compound; space group; case; method; remark; result
CaCo2Ga9; P6/mmm; -; r2SCAN; -; "3d-projected electron count per Co site in the occupied bands 8.0; Co 3d-band center vs. E_F (occupied states) -2.20 eV; 4s-projected electron count per Ga site in the occupied bands 1.1; Ga 4s-band center vs. E_F (occupied states) -6.64 eV; 4p-projected electron count per Ga site in the occupied bands 2.2; Ga 4p-band center vs. E_F (occupied states) -4.12 eV"
Na4EuGe2S6; C2; -; r2SCAN shifted to the HSE06 gap; -; "refractive index along c* at a wavelength of 589 nm 2.07; real part of the refractive index for E ∥ b at 589 nm 2.22; a-axis refractive index at 589 nm 2.22"
CeIrSi; P213, No. 198; -; r2SCAN; -; "real part of the dielectric function at 633 nm 3.8; imaginary dielectric function ε_2(633 nm) 22"
K4PbCl6; R-3c, No. 167; -; r2SCAN+rVV10; -; "calculated minimum direct band gap 4.79 eV; calculated E_g (with SOC) 3.83 eV"
Rh4Ir; I4/m, No. 87; -; r2SCAN; -; "elastic constant C11 511 GPa; elastic constant C12 185 GPa; elastic constant C13 213 GPa; elastic constant C33 485 GPa; elastic constant C44 214 GPa; elastic constant C66 184 GPa"
double perovskite Ba2MgWO6; Fm-3m; -; HSE06; -; "calculated minimum direct band gap 4.47 eV; calculated E_g (with SOC) 4.40 eV; density 7.23 g cm⁻³; energy relative to the most stable decomposition products -44 meV per atom"
HgZn4Se2Te3; R3m; -; Hartree-Fock; -; calculated lowest direct band-gap energy E_dir 6.136 eV
CaIrPN; P4/nmm, No. 129; -; r2SCAN; -; "reflectivity at 450 nm 26 %; reflectivity at 550 nm 27 %; reflectivity at 633 nm 26 %; reflectivity at 650 nm 26 %"
Ta2Nb2CN; P3m1, No. 156; -; BEEF-vdW; -; cell volume per atom 13.9 Å³/atom
PdAl4F15; P-1; -; r2SCAN; -; ΔH_f -3.36 eV/atom
ScVO2(SeO3)2; P21/c, No. 14; -; r2SCAN; -; "2p-projected electron count per O site in the occupied bands 4.8; normalized first moment of the occupied O 2p projected density of states about the VBM -2.57 eV"
RbOsF6; R-3; -; r2SCAN; -; ΔH_f -2.42 eV/atom
MnNi4Zn7; P-1; -; r2SCAN; -; "main component V_zz of the EFG tensor at Mn -4.01 ×10²¹ V/m²; EFG asymmetry (Mn) 0.35; magnitude of e²qQ/h at the Mn site 32.0 MHz; Mn NQR frequency ν_NQR (highest line) 9.37 MHz"
NaCu2HfCl8; P-1; -; r2SCAN+rVV10; -; "effective electron mass at 3° to the c direction 7.0 m₀; m_e* at 10° from the (010) plane normal 32 m₀"
vanadium(IV) carbide; Cmcm, No. 63; -; HSEsol; -; "electronic DOS in a window of about ±0.2 eV centered on the Fermi energy 0.328 states/eV per atom; mean Fermi speed 6.646 10⁵ m/s"
sinoite (disilicon dinitride oxide); -; F on the O site complexed with P on the Si site; HSE06; -; "trap level E_t − E_v (+1/+2) 2.05 eV; trap depth E_c − E_t (+1/+2) 4.56 eV; trap level E_t − E_v (0/+1) 2.25 eV; trap depth E_c − E_t (0/+1) 4.36 eV; trap level E_t − E_v (−2/0) 5.27 eV; trap depth E_c − E_t (−2/0) 1.34 eV"
magnesium germanium diphosphide; P-4m2, No. 115; p-type transport; HSE06 with spin–orbit coupling; -; "maximum power factor divided by relaxation time at 300 K 39 ×10¹⁰ W/(m K² s); maximum power factor divided by relaxation time at 600 K 90 ×10¹⁰ W/(m K² s); maximum power factor divided by relaxation time at 900 K 120 ×10¹⁰ W/(m K² s)"
MnNpO4; Cmmm, No. 65; -; r2SCAN+U; -; "magnetization 0.91 T; spin polarization at E_F 100 %"
ZrHfAg; P4/nmm; -; HSE06; -; cell volume per atom 21.3 Å³/atom
Sc6Cu7Zn16; Fm-3m, No. 225; -; r2SCAN; -; cell volume per atom 15.0 Å³/atom
Ti3SiC; Cmcm, No. 63; -; r2SCAN; -; "reflectivity at 450 nm 47 %; reflectivity at 550 nm 45 %; reflectivity at 633 nm 47 %; reflectivity at 650 nm 48 %"
MnGaTaO6; P42nm, No. 102; -; r2SCAN+U and HSE06; -; "optical permittivity ε_opt 5.59; ionic dielectric constant ε_ion 18.6; refractive index (RI) 2.36; Δn 0.151; normal-incidence reflectance below the band gap 0.164; electronic polarizability volume 13.4 Å³ per formula unit"
NaRuF5; C2/c; -; r2SCAN; -; average electron effective mass 37.00 m₀
Tl2PdF5; P4/mmm, No. 123; -; r2SCAN; -; ΔH_f -1.76 eV/atom
LaAu5In; I-4m2; -; r2SCAN; -; "mean La Bader volume 20.9 Å³; mean Au Bader volume 21.4 Å³; mean In Bader volume 16.2 Å³"
CuAl; Cm, No. 8; -; r2SCAN; -; "elastic constant C44 59.3 GPa; elastic constant C55 61.7 GPa; elastic constant C66 41.3 GPa; elastic constant C15 2.2 GPa; elastic constant C25 -13.2 GPa; elastic constant C35 -3.9 GPa"
1T-vanadous chloride; P-3m1, No. 164; -; r2SCAN+rVV10; -; total magnetic moment per atom 0.00 μB/atom
Sr3GaSb3; Cmce, No. 64; -; r2SCAN+rVV10 shifted to the HSE06 gap; -; "calculated energy difference ΔE (absorption onset minus band gap) 0.59 eV; absorption threshold for vertical transitions at α = 10 μm⁻¹ 1.75 eV; direct-transition absorption coefficient α(589 nm) 18 per μm; ideal PCE at 0.5 μm absorber thickness (direct transitions only) 11.8 %"
SrSn(010) [Cmcm]/SrSb2O6(10-11) [P-31m] stack; -; -; r2SCAN+rVV10 with HSE06 band edges; this method failed a lab check: a barrier's change between two metals on one substrate; "n-type Schottky barrier height 0.803 eV; p-type Schottky barrier height 4.05 eV"
amorphous aluminum silicon oxynitride (Al0.82Si0.18O0.636N0.636); -; -; r2SCAN+rVV10; a learned potential made the glass; "phonon heat capacity C_v(100 K) in the harmonic approximation 0.198 kJ/(kg K); phonon heat capacity C_v(150 K) in the harmonic approximation 0.367 kJ/(kg K); phonon heat capacity C_v(200 K) in the harmonic approximation 0.522 kJ/(kg K); phonon heat capacity C_v(250 K) in the harmonic approximation 0.652 kJ/(kg K); phonon heat capacity C_v(300 K) in the harmonic approximation 0.758 kJ/(kg K); phonon heat capacity C_v(400 K) in the harmonic approximation 0.907 kJ/(kg K)"
Zr3NiRh2Zn3; P-62m, No. 189; -; r2SCAN; -; "plasma frequency ω_p 3.49 eV; root mean square (RMS) electron velocity on the Fermi surface 3.40 ×10⁵ m/s; ρ_0 × λ 14.8 ×10⁻¹⁶ Ω m²; plasma frequency along the direction where it is lowest 2.80 eV; ħω_p (max) 4.57 eV; resistivity × MFP along the best axis 9.43 ×10⁻¹⁶ Ω m²"
Y6MgZn5; Immm, No. 71; -; r2SCAN; -; "plasma frequency ω_p 3.12 eV; root mean square (RMS) electron velocity on the Fermi surface 3.18 ×10⁵ m/s; ρ_0 × λ 17.7 ×10⁻¹⁶ Ω m²; plasma frequency along the direction where it is lowest 2.94 eV; ħω_p (max) 3.20 eV; resistivity × MFP along the best axis 16.5 ×10⁻¹⁶ Ω m²"